hexagonal Al<sub>5</sub>Cr in P6<sub>3</sub>22 by r2SCAN => plasma frequency 2.47 eV, rms Fermi velocity 3.27 ×10⁵ m/s, resistivity times mean free path 29.3 ×10⁻¹⁶ Ω m², lowest plasma frequency 2.44 eV, highest plasma frequency 2.53 eV, resistivity times mean free path along best axis 28.8 ×10⁻¹⁶ Ω m²